First-principles data

Task: estimate the DFT (r2SCAN) result for the (20-21) face of Ga₂Pd₃Ba [P6/mmm, no. 191].
Answer: surface energy per unit area 1.03 J/m^2

Q: What does DFT-LDA give for IrSrRbH₆ [F-43m, no. 216]?
A: The min. optical phonon freq. at Γ (imag. as negative) is 101.5 cm⁻¹.

Q: What does r2SCAN+rVV10 with HSE06 band edges give for Pm-3m NbRh₃(100) on top of I4₁/a BaMoO₄(001) (remark: this method failed a lab check: a barrier's change between two metals on one substrate)?
A: The n-SBH is 1.15 eV and the p-SBH is 4.37 eV.

Q: What does DFT (r2SCAN) give for Ga₇As₆P [I-4m2, no. 119]?
A: The effective mass of electrons is 0.06 mₑ.

Q: What does r2SCAN+rVV10 give for In₂MgSe₄ [R-3m, no. 166]?
A: The Pugh ratio (K/G) is 2.20, the P-wave velocity VP is 3.33 km/s, the vt is 1.77 km/s, the mean sound speed is 1.98 km/s, the T_Debye is 196 K and the minimum lattice thermal conductivity is 0.42 W m-1 K-1.

Q: What does DFT (r2SCAN) give for PtPdF₆ [R-3, no. 148] (remark: without LO-TO splitting)?
A: The top zone-centre optical mode is 568 cm⁻¹.

Task: estimate the DFT (r2SCAN) result for Rh₂ZnSe₄ [Fd-3m, no. 227] (evaluated at temperature T = 600 K).
Answer: median heat-carrier MFP 61 nm, thermal-conductivity-weighted median phonon group velocity 2.3 km/s and τ_median of heat-conducting phonons 22 ps

Q: What does r2SCAN with HSE06 band edges give for a Se_P center in SnZnP₁₄ [Pnma, no. 62] (8d (0.14, 0.05, 0.12), at the defect's most favourable chemical potentials)?
A: The E_f(q = +1, EF = E_VBM) is 0.01 eV, the E_f(q = 0, EF = E_VBM) is 1.34 eV and the E_f(q = -1, EF = E_VBM) is 2.72 eV.

Q: What does r2SCAN+rVV10 give for TiN₄O₁₂ [P2₁/c, no. 14]?
A: The bulk modulus is 13 GPa.

Q: What does r2SCAN+rVV10 shifted to the HSE06 gap give for OsTlHCl₆ [Cm, no. 8]?
A: The calculated onset–gap separation (E_onset − E_gap) is 0.10 eV, the photon energy hν at the 10 per micron onset of direct absorption is 2.59 eV, the direct contribution to the absorption coefficient at 589 nm is 0.00 per μm and the ideal solar cell efficiency for a 0.5 μm thick absorber with direct absorption only is 20.9 %.

Task: estimate the MACE-MPA-0 (machine-learned potential) result for Na2YLaO4 [P2/m].
Answer: min. optical phonon freq. at Γ (imag. as negative) 65.03 cm⁻¹

Task: estimate the DFT (r2SCAN) result for Sc2ZrTi3Mn2P4 [Cm] (remark: doubtful).
Answer: cell volume per atom 15.8 Å³/atom

Task: estimate the DFT (PBEsol) result for GaAgGeSeS₃ [P1, no. 1].
Answer: effective mass of electrons 0.23 mₑ

Q: What does r2SCAN+rVV10 give for KRbCl₂ [R-3m, no. 166]?
A: The electron effective mass for density of states calculations is 0.44 mₑ, the effective density of states at the conduction band edge at 300 K is 7.3e+18 cm⁻³, the ΔE to next CB is 2.28 eV, the mh* is 3.6 mₑ, the effective hole mass for density of states calculations is 7.1 mₑ and the Nv at 300 K is 4.8e+20 cm⁻³.

Task: estimate the hybrid DFT (HSE06) result for IrSbP [P2₁/c, no. 14] (biaxially strained by -3% in the (001) plane).
Answer: calculated electronic band gap 1.25 eV

Task: estimate the DFT (r2SCAN) result for Nb₂Mg₂AgO₈ [P-1, no. 2].
Answer: cell volume per atom 11.9 Å³/atom